Simulation summary

[r²SCAN+rVV10] lithium cadmium indium bromide LiCdIn₂Br₅ [Cmc2₁, #36]: V_zz at the Li nucleus = 0.082 ×10²¹ V/m², (V_xx − V_yy)/V_zz at the Li site = 0.37, unsigned quadrupole coupling constant (QCC) of Li = 0.079 MHz, highest Li NQR frequency = 0.040 MHz, V_zz at the Cd nucleus = 2.05 ×10²¹ V/m², (V_xx − V_yy)/V_zz at the Cd site = 0.13
[DFT (r2SCAN)] AmI₂·2H₂O [C2/c, #15]: V_zz at the O nucleus = -13.2 ×10²¹ V/m², (V_xx − V_yy)/V_zz at the O site = 0.81, unsigned quadrupole coupling constant (QCC) of O = 8.20 MHz, highest O NQR frequency = 2.24 MHz, V_zz at the I nucleus = 10.1 ×10²¹ V/m², (V_xx − V_yy)/V_zz at the I site = 0.91
[r²SCAN+rVV10] Ag₃SF₆ [Cmc2₁, #36]: V_zz at the S nucleus = -18.3 ×10²¹ V/m², (V_xx − V_yy)/V_zz at the S site = 0.13, unsigned quadrupole coupling constant (QCC) of S = 30.7 MHz, highest S NQR frequency = 15.4 MHz
[r²SCAN+rVV10] lead(II) titanate [C2/m, #12]: V_zz at the Pb nucleus = -20.1 ×10²¹ V/m², (V_xx − V_yy)/V_zz at the Pb site = 0.69, V_zz at the Ti nucleus = -2.35 ×10²¹ V/m², (V_xx − V_yy)/V_zz at the Ti site = 0.32, unsigned quadrupole coupling constant (QCC) of Ti = 14.0 MHz, highest Ti NQR frequency = 2.97 MHz
[DFT (r2SCAN)] Sr3Au4Al4 [Immm]: V_zz at the Al nucleus = 1.16 ×10²¹ V/m², (V_xx − V_yy)/V_zz at the Al site = 0.45, unsigned quadrupole coupling constant (QCC) of Al = 4.11 MHz, highest Al NQR frequency = 1.19 MHz
[r²SCAN+U+rVV10] lead manganese indium bromide PbMnIn₂Br₆ [P2₁/c, #14]: V_zz at the Pb nucleus = 4.29 ×10²¹ V/m², (V_xx − V_yy)/V_zz at the Pb site = 0.90, V_zz at the Mn nucleus = -0.46 ×10²¹ V/m², (V_xx − V_yy)/V_zz at the Mn site = 0.78, unsigned quadrupole coupling constant (QCC) of Mn = 3.66 MHz, highest Mn NQR frequency = 1.00 MHz
[DFT (r2SCAN)] calcium silver vanadium oxide CaAg₂V₄O₁₂ [P4/nbm, #125]: V_zz at the Ag nucleus = 3.64 ×10²¹ V/m², (V_xx − V_yy)/V_zz at the Ag site = 0.16, V_zz at the Ca nucleus = 1.33 ×10²¹ V/m², (V_xx − V_yy)/V_zz at the Ca site = 0.00, unsigned quadrupole coupling constant (QCC) of Ca = 1.31 MHz, highest Ca NQR frequency = 0.281 MHz
[DFT (r2SCAN)] LaPtP [P-6m2]: V_zz at the La nucleus = -4.06 ×10²¹ V/m², (V_xx − V_yy)/V_zz at the La site = 0.00, unsigned quadrupole coupling constant (QCC) of La = 20.2 MHz, highest La NQR frequency = 4.33 MHz, V_zz at the P nucleus = -5.58 ×10²¹ V/m², (V_xx − V_yy)/V_zz at the P site = 0.00
[DFT (r2SCAN)] Ag-Zn compound Ag₂Zn [I4/mmm, #139]: V_zz at the Ag nucleus = -0.61 ×10²¹ V/m², (V_xx − V_yy)/V_zz at the Ag site = 0.07, V_zz at the Zn nucleus = 0.64 ×10²¹ V/m², (V_xx − V_yy)/V_zz at the Zn site = 0.01, unsigned quadrupole coupling constant (QCC) of Zn = 1.89 MHz, highest Zn NQR frequency = 0.568 MHz
[DFT (r2SCAN)] Hf-Zr-Au compound HfZr₂Au₆ [C2/m, #12]: V_zz at the Hf nucleus = 3.14 ×10²¹ V/m², unsigned quadrupole coupling constant (QCC) of Hf = 256 MHz, highest Hf NQR frequency = 52.5 MHz, V_zz at the Zr nucleus = 3.90 ×10²¹ V/m², (V_xx − V_yy)/V_zz at the Zr site = 0.07
[DFT (r2SCAN)] ScCu9In2 [R-3m]: V_zz at the Sc nucleus = 2.57 ×10²¹ V/m², (V_xx − V_yy)/V_zz at the Sc site = 0.00, unsigned quadrupole coupling constant (QCC) of Sc = 13.7 MHz, highest Sc NQR frequency = 2.93 MHz, V_zz at the In nucleus = 0.65 ×10²¹ V/m², (V_xx − V_yy)/V_zz at the In site = 0.00
[DFT (r2SCAN)] Sr2LaAg3 [Cmmm]: V_zz at the La nucleus = -0.83 ×10²¹ V/m², (V_xx − V_yy)/V_zz at the La site = 0.70, unsigned quadrupole coupling constant (QCC) of La = 4.14 MHz, highest La NQR frequency = 0.842 MHz
[DFT (r2SCAN)] strontium cadmium palladium oxide Sr₃CdPdO₆ [R3̄c, #167]: V_zz at the O nucleus = 10.7 ×10²¹ V/m², (V_xx − V_yy)/V_zz at the O site = 0.45, unsigned quadrupole coupling constant (QCC) of O = 6.62 MHz, highest O NQR frequency = 1.91 MHz
[DFT (r2SCAN)] Ca-Mg-In compound Ca₄Mg₃In [R3̄m, #166]: V_zz at the In nucleus = 0.87 ×10²¹ V/m², (V_xx − V_yy)/V_zz at the In site = 0.00, unsigned quadrupole coupling constant (QCC) of In = 16.2 MHz, highest In NQR frequency = 2.70 MHz
[DFT (r2SCAN)] iron aluminum germanide Fe₇Al₄Ge₆ [Im3̄m, #229]: V_zz at the Al nucleus = 4.13 ×10²¹ V/m², (V_xx − V_yy)/V_zz at the Al site = 0.00, unsigned quadrupole coupling constant (QCC) of Al = 14.6 MHz, highest Al NQR frequency = 4.39 MHz, V_zz at the Ge nucleus = -8.08 ×10²¹ V/m², (V_xx − V_yy)/V_zz at the Ge site = 0.00
[r²SCAN+rVV10] SrCa2P [R-3m]: V_zz at the P nucleus = 2.90 ×10²¹ V/m², (V_xx − V_yy)/V_zz at the P site = 0.00
[r²SCAN+rVV10] sodium zirconium bromide Na₂ZrBr₆ [R3̄, #148]: V_zz at the Na nucleus = 0.136 ×10²¹ V/m², (V_xx − V_yy)/V_zz at the Na site = 0.00, unsigned quadrupole coupling constant (QCC) of Na = 0.342 MHz, highest Na NQR frequency = 0.171 MHz, V_zz at the Zr nucleus = -0.135 ×10²¹ V/m², (V_xx − V_yy)/V_zz at the Zr site = 0.00
[DFT (r2SCAN)] LaCu3Se3 [R-3]: V_zz at the La nucleus = -1.88 ×10²¹ V/m², (V_xx − V_yy)/V_zz at the La site = 0.00, unsigned quadrupole coupling constant (QCC) of La = 9.36 MHz, highest La NQR frequency = 2.01 MHz, V_zz at the Cu nucleus = 0.97 ×10²¹ V/m², (V_xx − V_yy)/V_zz at the Cu site = 0.85
[DFT (r2SCAN)] Cr-Fe-Pd compound CrFe₂Pd₉ [P4/mmm, #123]: V_zz at the Cr nucleus = -1.24 ×10²¹ V/m², (V_xx − V_yy)/V_zz at the Cr site = 0.00, unsigned quadrupole coupling constant (QCC) of Cr = 4.50 MHz, highest Cr NQR frequency = 2.25 MHz, V_zz at the Fe nucleus = -1.18 ×10²¹ V/m², (V_xx − V_yy)/V_zz at the Fe site = 0.00
[DFT (r2SCAN)] chromium iron arsenide Cr₃FeAs₄ [P2/m, #10]: V_zz at the Fe nucleus = -12.3 ×10²¹ V/m², (V_xx − V_yy)/V_zz at the Fe site = 0.46
[r²SCAN+rVV10] cesium silver protactinium telluride CsAgPaTe₄ [P2₁/m, #11]: V_zz at the Cs nucleus = 2.98 ×10²¹ V/m², (V_xx − V_yy)/V_zz at the Cs site = 0.54, unsigned quadrupole coupling constant (QCC) of Cs = 0.247 MHz, highest Cs NQR frequency = 0.051 MHz, V_zz at the Ag nucleus = -7.25 ×10²¹ V/m², (V_xx − V_yy)/V_zz at the Ag site = 0.72
[r²SCAN+rVV10] Pb2Np3S8 [C2/m]: V_zz at the Pb nucleus = 9.34 ×10²¹ V/m², (V_xx − V_yy)/V_zz at the Pb site = 0.62
[DFT (r2SCAN)] lithium lead cerium selenide Li₂PbCeSe₄ [P2/m, #10]: V_zz at the Pb nucleus = 4.68 ×10²¹ V/m², (V_xx − V_yy)/V_zz at the Pb site = 0.23
[DFT (r2SCAN)] Ca2Y3NpN6 [C2/m]: V_zz at the Ca nucleus = -1.03 ×10²¹ V/m², (V_xx − V_yy)/V_zz at the Ca site = 0.29, unsigned quadrupole coupling constant (QCC) of Ca = 1.01 MHz, highest Ca NQR frequency = 0.215 MHz